DFT results

| formula | symmetry | system | functional | remark | result |
|---|---|---|---|---|---|
| In2Si2Ti5 | Cmce | - | r2SCAN meta-GGA | - | silicon 3p occupation number per atom 3.1; centre of gravity of the occupied Si 3p states with respect to the Fermi energy -3.38 eV |
| HfZrO4 | Pc | Sr on Hf's site next to W on Hf's site, an ordered alloy | HSE06 hybrid DFT | - | pairing energy for Fermi level in the middle of the gap (> 0 is attractive) 0.89 eV; pairing energy for neutral pair from neutral constituents (> 0 is attractive) 5.01 eV |
| NTaW | P4/nmm | - | MACE-MPA-0 (machine-learned potential) | - | enthalpy of formation -0.70 eV per atom |
| MnRh5Al4 | P4/mmm | - | r2SCAN meta-GGA | - | imaginary dielectric function ε2 (interband only) at 3 eV 12; imaginary dielectric function ε2 (interband only) at 5 eV 6.3 |
| zinc diazide | C2 | - | r2SCAN meta-GGA | - | vibrational free energy F_vib at T = 50 K 108 meV per atom; vibrational free energy F_vib at T = 100 K 105 meV per atom; vibrational free energy F_vib at T = 200 K 92 meV per atom; vibrational free energy F_vib at T = 298 K 73 meV per atom; vibrational free energy F_vib at T = 600 K -17 meV per atom; vibrational free energy F_vib at T = 1000 K -186 meV per atom |
| CaH2P2O7 | C2/c | Na on Ca's site, in the growth that favours it most | r2SCAN with HSE06 band edges | further charges may be stable | formation energy ΔEf with the Fermi level at the center of the bandgap -0.49 eV |
| AlGaPd4Sc2 | P4/mmm | - | r2SCAN meta-GGA | - | zz component of the Pd electric-field-gradient tensor in its principal axis system 0.02 ×10²¹ V/m²; zz component of the Ga electric-field-gradient tensor in its principal axis system 0.14 ×10²¹ V/m²; Ga-site field-gradient asymmetry parameter 0.00; Ga quadrupolar coupling constant CQ (absolute value) 0.567 MHz; highest ν_NQR(Ga) 0.284 MHz; zz component of the Al electric-field-gradient tensor in its principal axis system -0.03 ×10²¹ V/m² |
| CoHf2Rh | P4/mmm | - | r2SCAN meta-GGA | - | enthalpy of formation -0.60 eV per atom |
| CoIIn2O8 | Cmmm | - | r2SCAN shifted to the HSE06 gap | - | RI at 589 nm (along a) 2.39; refractive index at 589 nm for light polarized along b 1.98; RI at 589 nm (along c) 2.20 |
| AlCuGeS4 | I-4 | V_Cu | r2SCAN with HSE06 band edges | - | ε(0/−1) − Ev 0.24 eV |
| AlCu4ScZn2 | R-3m | - | r2SCAN meta-GGA | - | average net Bader charge per Sc atom 1.54 e; average net Bader charge per Cu atom -0.73 e; average net Bader charge per Zn atom -0.05 e; average net Bader charge per Al atom 1.50 e |
| Y2AgGe | Amm2 | - | r2SCAN meta-GGA | - | density 6.155 g/cm3; average nearest-neighbour interatomic distance 2.913 Å; a 4.289 Å; b-axis lattice constant 4.110 Å; unit-cell parameter c 10.97 Å; average Ag-site bond length (9 nearest neighbors) 3.016 Å |
| AgBiO2 | P21/m | - | r2SCAN and r2SCAN+rVV10 | - | electronic contribution to the dielectric constant 6.21; lattice contribution to the static dielectric constant 12.2; refractive index n 2.49; linear birefringence 0.194; reflectivity below the band gap 0.183; clamped-ion polarisability 10.2 Å³ per formula unit |
| lithium hexafluorotitanate | Fm-3m | - | HSE06 hybrid DFT | - | enthalpy of formation -3.10 eV per atom |
| Al2C3Cr5 | R-3m | - | r2SCAN meta-GGA | - | density 5.36 g/cm3 |
| Cs3RbK2As2 | P3m1 | - | r2SCAN+rVV10 | - | cesium 5p occupation number per atom 6.0; occupied Cs 5p band center relative to the valence band maximum -9.88 eV; rubidium 4p occupation number per atom 6.0; occupied Rb 4p band center relative to the valence band maximum -12.56 eV; potassium 3p occupation number per atom 6.0; occupied K 3p band center relative to the valence band maximum -14.91 eV |